Sr₄MnTiO₈ (Cmmm) by r2SCAN+U => total magnetic moment per atom 0.00 μB/atom